First-principles data

At the r²SCAN+rVV10 shifted to the HSE06 gap level, CsZnScTe2Se [Cmcm] shows a long-wavelength index of refraction of 2.60, a high-frequency dielectric constant of 6.79, a refractive index n (λ = 589 nm) of 2.99, a long-wavelength refractive-index anisotropy of 0.229, a Δn(589 nm) of 0.539 and a direct-transition absorption onset at α = 1 × 10⁴ cm⁻¹ of 1.86 eV.
According to r²SCAN shifted to the HSE06 gap, Cs2RbPdF6 [I4/mmm] has a long-wavelength index of refraction of 1.57, a high-frequency dielectric constant of 2.47, a refractive index n (λ = 589 nm) of 1.59, a long-wavelength refractive-index anisotropy of 0.013, a Δn(589 nm) of 0.006 and an Abbe number Vd of 35.
According to r²SCAN shifted to the HSE06 gap, CoGaV3Se8 [R3m] has a long-wavelength index of refraction of 3.49, a high-frequency dielectric constant of 12.2, a refractive index n (λ = 589 nm) of 3.97, a long-wavelength refractive-index anisotropy of 0.103, a Δn(589 nm) of 0.065 and a direct-transition absorption onset at α = 1 × 10⁴ cm⁻¹ of 1.36 eV.
According to r²SCAN shifted to the HSE06 gap, Sr3Th3UN8 [R-3m] has a long-wavelength index of refraction of 2.47, a high-frequency dielectric constant of 6.12, a refractive index n (λ = 589 nm) of 2.67, a long-wavelength refractive-index anisotropy of 0.241, a Δn(589 nm) of 0.329 and a direct-transition absorption onset at α = 1 × 10⁴ cm⁻¹ of 2.65 eV.